{"compound": "ZrPdAl", "space_group": "P6_3/mmc, No. 194", "method": "r2SCAN", "R at λ = 450 nm [%]": 55, "R at λ = 550 nm [%]": 54, "R at λ = 633 nm [%]": 58, "R at λ = 650 nm [%]": 59}
{"compound": "GdNi2Ga3", "space_group": "P6/mmm, No. 191", "method": "r2SCAN", "R at λ = 450 nm [%]": 44, "R at λ = 550 nm [%]": 43, "R at λ = 633 nm [%]": 52, "R at λ = 650 nm [%]": 53}
{"compound": "TiTaGe2Sb2", "space_group": "P4mm, No. 99", "method": "r2SCAN", "R at λ = 450 nm [%]": 53, "R at λ = 550 nm [%]": 52, "R at λ = 633 nm [%]": 51, "R at λ = 650 nm [%]": 50}
{"compound": "PdAgAl2", "space_group": "P4/mmm", "method": "r2SCAN", "R at λ = 450 nm [%]": 56, "R at λ = 550 nm [%]": 56, "R at λ = 633 nm [%]": 54, "R at λ = 650 nm [%]": 53}
{"compound": "Sr2Cu4SnAs3", "space_group": "P-4m2, No. 115", "method": "r2SCAN", "R at λ = 450 nm [%]": 39, "R at λ = 550 nm [%]": 32, "R at λ = 633 nm [%]": 36, "R at λ = 650 nm [%]": 39}
{"compound": "MgZrAgZn", "space_group": "F-43m", "method": "r2SCAN", "R at λ = 450 nm [%]": 53, "R at λ = 550 nm [%]": 50, "R at λ = 633 nm [%]": 52, "R at λ = 650 nm [%]": 53}
{"compound": "La2Ni3Ga2", "space_group": "Cmcm, No. 63", "method": "r2SCAN", "R at λ = 450 nm [%]": 53, "R at λ = 550 nm [%]": 55, "R at λ = 633 nm [%]": 56, "R at λ = 650 nm [%]": 57}
{"compound": "Ti4CuSi4", "space_group": "C2/m, No. 12", "method": "r2SCAN", "R at λ = 450 nm [%]": 43, "R at λ = 550 nm [%]": 48, "R at λ = 633 nm [%]": 52, "R at λ = 650 nm [%]": 52}
{"compound": "SrAgPb2Cl8", "space_group": "P2/m, No. 10", "method": "r²SCAN+rVV10", "R at λ = 450 nm [%]": 10, "R at λ = 550 nm [%]": 12, "R at λ = 633 nm [%]": 11, "R at λ = 650 nm [%]": 11}
{"compound": "Ba2CuAu6Sn", "space_group": "C2/m, No. 12", "method": "r2SCAN", "R at λ = 450 nm [%]": 48, "R at λ = 550 nm [%]": 58, "R at λ = 633 nm [%]": 58, "R at λ = 650 nm [%]": 58}
{"compound": "Ti3CuZn2", "space_group": "P4/mmm, No. 123", "method": "r2SCAN", "R at λ = 450 nm [%]": 51, "R at λ = 550 nm [%]": 47, "R at λ = 633 nm [%]": 50, "R at λ = 650 nm [%]": 51}
{"compound": "Y2Au4Al3", "space_group": "Cmce", "method": "r2SCAN", "R at λ = 450 nm [%]": 49, "R at λ = 550 nm [%]": 60, "R at λ = 633 nm [%]": 66, "R at λ = 650 nm [%]": 66}